Calculated properties

Compound & Symmetry & Case & Theory & Remark & Result \\
\hline
monoclinic CuLaTeS & P2$_{1}$/c, monoclinic & - & r2SCAN + SOC & The undoped crystal's own electrons and holes change the coefficient by 10 μV/K or more up to 10¹⁸ per cm³ at 600 K and up to 10¹⁹ at 900 K, and the second set's often at heavier doping and lower temperature too. Those values hang on the gap, and on giving electrons and holes the same relaxation time. r2SCAN usually makes a gap too narrow. HSE06 gives these bands a gap of 0.87 eV & undoped carriers of each sign (300 K) 2.9e+14 per cm³; undoped carriers of each sign (600 K) 1.8e+17 per cm³; undoped carriers of each sign (900 K) 2.3e+18 per cm³ \\
triclinic HgAgLiSiSe$_{3}$Te & P1, triclinic & - & DFT (r2SCAN) & - & formation energy -0.52 eV per atom \\
In$_{0.8125}$Al$_{0.125}$Ga$_{0.0625}$P–In$_{x}$Al$_{1-x}$As (x = 0.1875) heterointerface on InP(110) & - & - & HSE06 + SOC & - & electron barrier from the first layer into the second 0.431 eV; hole barrier from the first layer into the second -0.146 eV; calculated first layer's gap 1.500 eV; calculated second layer's gap 1.784 eV \\
tetragonal Ga$_{2}$Ir$_{2}$Ca & I4/mmm, tetragonal & - & DFT (r2SCAN) & - & shear modulus 47.6 GPa; Young's modulus 126 GPa; Poisson ratio 0.32; density 10.3 g/cm³; hydrostatic bulk modulus 119 GPa; universal anisotropy index 0.28 \\
cubic PdFeBa$_{2}$O$_{6}$ & Fm$\bar{3}$m, cubic & - & r2SCAN+U & - & shear modulus 77.8 GPa; Young's modulus 200 GPa; Poisson ratio 0.28; density 6.84 g/cm³; hydrostatic bulk modulus 153 GPa; universal anisotropy index 0.23 \\
K2Cu2GeS4 & P2/c & electrons & HSE06 + SOC & - & Seebeck coefficient at 300 K (doping 1e+18 per cm³) -376 μV/K; Seebeck coefficient at 300 K (doping 1e+19 per cm³) -189 μV/K; Seebeck coefficient at 300 K (doping 1e+20 per cm³) -60 μV/K; Seebeck coefficient at 300 K (doping 1e+21 per cm³) -48 μV/K \\
rhombohedral Au$_{3}$LaF$_{12}$ & R$\bar{3}$c, rhombohedral & - & DFT (r2SCAN) & - & electronic permittivity 2.61; ionic permittivity 2.71; refractive index 1.61; birefringence 0.127; reflectance below the gap 0.055; electronic polarisability 22.2 Å³ per formula unit \\
trigonal BSe & P$\bar{3}$m1, trigonal & - & HSE06+D3 & - & magnetic moment 0.00 μB per atom \\
cubic GaPtPdNi & F$\bar{4}$3m, cubic & - & DFT (r2SCAN) & - & states at the Fermi level 0.60 per eV per atom \\
Nb7B2 & Pmmn & - & DFT (r2SCAN) & - & formation energy -0.37 eV per atom \\
orthorhombic CuMg$_{2}$ & Fddd, orthorhombic & - & DFT (r2SCAN) & - & mean on site force constant (Mg) 67 N/m; mean on site force constant (Cu) 76 N/m \\
Pm-3m CoAl(100) on Fd-3m Ge(100), fit 3 & - & - & r2SCAN+rVV10 & - & shortest distance across 2.35 Å; interface dipole -0.136 eV \\
L21 GaVNi$_{2}$ & - & double counting: fixed, bands: r2scan, kelvin: 600 & r2SCAN+DMFT at 600 K with a fixed double counting & - & magnetic ions' share of the states at the poorer edge of the gap by DMFT, taken as 0 if there is no gap or a wide band sets it 0.00 % \\
monoclinic SnTiHf$_{2}$Te$_{2}$S$_{6}$ & Pm, monoclinic & - & SOGGA & doubtful: it includes the strain energy of another functional's geometry & energy of mixing from Hf2TiSnS8 and Hf2TiSnTe8 in the P2/m structure -4.792 meV/atom \\
rhombohedral FeCuBi$_{2}$O$_{6}$ & R3, rhombohedral & - & r2SCAN+U and HSE06 & signs depend on the cell's orientation & piezoelectric strain coefficient (d11) -3.4 pC/N; piezoelectric strain coefficient (d14) 4.7 pC/N; piezoelectric strain coefficient (d15) 52.6 pC/N; piezoelectric strain coefficient (d22) 16.2 pC/N; piezoelectric strain coefficient (d31) 2.5 pC/N; piezoelectric strain coefficient (d33) 17.4 pC/N \\
AuCd-type IrMo & - & - & DFT (r2SCAN) & - & superconducting gap 0.33 meV; gap spread 90 %; London penetration depth 35 nm; coherence length 270 nm; Sommerfeld coefficient with phonon enhancement 4.7 mJ/(K² mol of formula units); states of both spins at Fermi level 0.65 per eV per atom \\
orthorhombic PtPd$_{14}$Ni & Amm2, orthorhombic & - & DFT (r2SCAN) & - & magnetic moment 0.45 μB per atom \\
monoclinic AuPtBa$_{4}$ & C2/c, monoclinic & - & r2SCAN+rVV10 & - & volume 45.8 Å³ per atom \\
trigonal Nd$_{2}$O$_{2}$S & P$\bar{3}$m1, trigonal & - & DFT (r2SCAN) & - & electronic permittivity by r2SCAN 4.89 \\
SrCl$_{2}$(111)/HfS$_{2}$(0001) heterointerface, lattice match 2 & - & - & r2SCAN+rVV10 with HSE06 band edges & - & valence offset (film less substrate) -1.27 eV; conduction offset (film less substrate) 3.53 eV \\
rhombohedral Ag$_{4}$Pd$_{5}$Cr & R$\bar{3}$m, rhombohedral & - & DFT (r2SCAN) & - & density 10.72 g/cm³; energy above competing phases 33 meV/atom; cohesive energy 3.62 eV/atom; states at Fermi level 0.53 per eV per atom \\
orthorhombic Zn$_{3}$Ba & Pmmn, orthorhombic & - & DFT (r2SCAN) & - & wavelength (dip in reflectance) 470 nm; reflectance (dip in reflectance) 45 % \\
orthorhombic Al$_{3}$V$_{4}$Ta & Pmmm, orthorhombic & - & DFT (r2SCAN) & The state that began with all its spins parallel has lost its moments, and lies 49 meV per spin above this order in r2SCAN, which is far less than parallel spins do in the model. So its spins don't follow the model, and none of these values can be relied on & Neel temperature 764 K; mean field temperature 1130 K; Curie Weiss temperature -890 K; magnon bandwidth 575 meV; fastest magnon speed 130 km/s; slowest magnon speed 85 km/s \\
AlInN$_{2}$(100) [wurtzite (11-20)]/PbS(110) heterointerface & - & - & r2SCAN+rVV10 with HSE06 band edges & - & valence offset (film less substrate) -1.46 eV \\
La6P3SeS2 & C2/m & - & r2SCAN+rVV10 & - & bulk modulus 80 GPa \\
tetragonal MnNiN$_{2}$ & I$\bar{4}$2d, tetragonal & - & hybrid DFT (HSE06) & - & calculated gap of one spin 2.21 eV \\
orthorhombic PdCoCuS$_{4}$ & Imma, orthorhombic & - & DFT (r2SCAN) & - & colour CIELAB (L*) 76; colour CIELAB (a*) -3; colour CIELAB (b*) 3; colour CIELAB (C*) 4 \\
orthorhombic In$_{32}$AgAs$_{7}$P$_{24}$ & Cmm2, orthorhombic & (010) facet & r2SCAN+rVV10 & - & surface energy 0.77 J/m² \\
Co4Rh & I4/m & - & DFT (r2SCAN) & - & elastic constant (C11) 317 GPa; elastic constant (C12) 135 GPa; elastic constant (C13) 179 GPa; elastic constant (C33) 275 GPa; elastic constant (C44) 148 GPa; elastic constant (C66) 104 GPa \\
rhombohedral Cd$_{4}$HgSe$_{5}$ & R3m, rhombohedral & negative charge carriers (e⁻) & r2SCAN + SOC & The undoped crystal's own electrons and holes change the coefficient by 10 μV/K or more up to 10¹⁸ per cm³ at 900 K, and the second set's often at heavier doping and lower temperature too. Those values hang on the gap, and on giving electrons and holes the same relaxation time. r2SCAN usually makes a gap too narrow. HSE06 gives these bands a gap of 0.86 eV & Seebeck coefficient at 300 K (doping 1e+18 per cm³) -156 μV/K; Seebeck coefficient at 300 K (doping 1e+19 per cm³) -51 μV/K \\
monoclinic La$_{5}$Si$_{4}$ & C2/m, monoclinic & - & BEEF-vdW & doubtful: it includes the strain energy of another functional's geometry & formation energy -0.66 eV per atom \\
rhombohedral Hg$_{2}$LiCsCl$_{6}$ & R$\bar{3}$, rhombohedral & - & r2SCAN+rVV10 shifted to the HSE06 gap & - & refractive index at long wavelengths 1.76; electronic permittivity 3.09; refractive index at 589 nm 1.80; birefringence at long wavelengths 0.031; birefringence at 589 nm 0.037; Abbe number 26 \\